Computed values

Ta₃Zr₂NbN₃ (space group Cm) / MACE-MPA-0 (machine-learned potential) / unit cell volume: 258.3 Å³ / number of atoms in the cell: 18
RhPt₂ (space group P3̄m1) / LAK / unit cell volume: 46.66 Å³ / number of atoms in the cell: 3
Zr6BSnSi (space group P-6) / revPBE / unit cell volume: 180.9 Å³ / number of atoms in the cell: 9
ScAgGa (space group P63/mmc) / r2SCAN+rVV10 / unit cell volume (Z = 2): 108.8 Å³